{"compound": "Ir3Pt2Ni", "space_group": "P-1", "method": "r2SCAN+rVV10", "unit cell volume (Z = 1) [Å³]": 83.33}
{"compound": "CuBiNF", "space_group": "No. 160", "method": "rev-vdW-DF2", "unit cell volume (hexagonal axes, 12 atoms) [Å³]": 174.9, "volume per atom [Å³]": 14.57}